Computed values

Formula	Symmetry	Functional	Result
Ni27Cu5Ge31B2	No. 6	r2SCAN	unit cell volume (Z = 1) 869.0 Å³; volume per atom 13.37 Å³
LiLa2AuO6	No. 148	r2SCAN	unit cell volume (hexagonal axes) 369.9 Å³; number of formula units Z 3; volume per atom 12.33 Å³
BeBr2 (beryllium bromide)	No. 72	PBE+D3(BJ)	unit cell volume 318.3 Å³; number of formula units Z 4; volume per atom 26.52 Å³
Ba2InO3Cl	P4/nmm	vdW-DF-C09	unit cell volume (14 atoms) 268.1 Å³; volume per atom 19.15 Å³